First-principles data

Formula	Symmetry	Functional	Result
Ba3SiO	Imma	DFT-LDA	unit cell volume 580.7 Å³; number of atoms in the cell 20
MgBeGe$_{2}$As$_{4}$	I$\bar{4}$2m, no. 121	PET-OMAD-S (machine-learned potential)	unit cell volume 352.1 Å³; number of formula units Z 2
NaAuSb	P63/mmc	r²SCAN	unit cell volume (Z = 2) 154.4 Å³
AlB$_{5}$As$_{6}$	Amm2, no. 38	PBE+D3(BJ)	unit cell volume (Z = 2) 446.5 Å³
Ni$_{3}$ZnMg$_{4}$O$_{8}$	P$\bar{6}$m2, no. 187	r²SCAN	unit cell volume 175.5 Å³; number of atoms in the cell 16
C14 Laves phase Cd$_{2}$Ca	-	r²SCAN	unit cell volume 299.2 Å³; number of atoms in the cell 12
CrLaOS$_{2}$	Pnma, no. 62	r²SCAN	unit cell volume (20 atoms) 353.6 Å³
Rb2PuI4Br2	C2/m	r2SCAN+rVV10	unit cell volume 732.6 Å³; number of atoms in the cell 18
Pd$_{5}$Si	P$\bar{6}$2m, no. 189	PET-OMat-S (machine-learned potential)	unit cell volume (6 atoms) 88.69 Å³; volume per atom 14.78 Å³
Sc$_{6}$GaC$_{2}$Bi	P4/mmm, no. 123	GGA-PBEsol	unit cell volume 178.8 Å³; number of formula units Z 1; volume per atom 17.88 Å³
PdSc$_{6}$Si$_{2}$	P$\bar{6}$2m, no. 189	r²SCAN	unit cell volume 184.4 Å³; number of atoms in the cell 9
HgCd2S2Te	P3m1	r²SCAN	unit cell volume 344.1 Å³; number of atoms in the cell 12; volume per atom 28.68 Å³
zirconium(IV) silicate	P2/c, no. 13	GGA-PBEsol	unit cell volume (12 atoms) 134.2 Å³
cubic perovskite VSrO$_{3}$	-	HSE	unit cell volume 55.25 Å³; number of formula units Z 1
gadolinium stannate	Fd$\bar{3}$m, no. 227	r²SCAN	unit cell volume (88 atoms) 1150 Å³; volume per atom 13.07 Å³
Ta$_{2}$La$_{9}$PoO$_{21}$	P1, no. 1	r2SCANh	unit cell volume (66 atoms) 1010 Å³